Simulation summary

Dy2Ni3B6 (Cmmm)
functional: r2SCAN
average volume per atom: 10.4 A^3/atom